First-principles data

intermetallic V₅Cr₆Al in Immm by DFT-r2SCAN => occupation n_3d per V atom 3.9, occupied V 3d band centre relative to EF -1.52 eV, occupation n_3d per Cr atom 5.2, occupied Cr 3d band centre relative to EF -1.67 eV, occupation n_3p per Al atom 2.6, occupied Al 3p band centre relative to EF -2.80 eV